Calculated properties

| crystal | symmetry | system | functional | result |
|---|---|---|---|---|
| SrSn2Cl6·5H2O | C2/c, no. 15 | indium dopant on a tin site | r2SCAN+rVV10 with HSE06 band edges | zero phonon line (electron capture at charge 0) 2.90 eV; relaxation energy (electron capture at charge 0) 1.39 eV; mean phonon energy (electron capture at charge 0) 40 meV; lower bound on the Huang Rhys factor (electron capture at charge 0) 34.8; classical barrier to nonradiative capture (electron capture at charge 0) 0.41 eV; emission peak if radiative (electron capture at charge 0) 1.51 eV |
| Ti6CBr12 | P-1, no. 2 | - | r2SCAN+U+rVV10 | energy above hull 116 meV/atom; density 4.51 g/cm³ |
| Pb2Sb2Te5 | P-3m1 | - | r2SCAN+rVV10 | energy above hull 10 meV/atom; cohesive energy 2.98 eV/atom; density 7.17 g/cm³; formation energy with spin-orbit coupling -0.236 eV/atom |
| BaAl4O7 | Pmn21, no. 31 | - | DFT (r2SCAN) | elastic constant (C44) 37.9 GPa; elastic constant (C55) 42.9 GPa; elastic constant (C66) 30.6 GPa |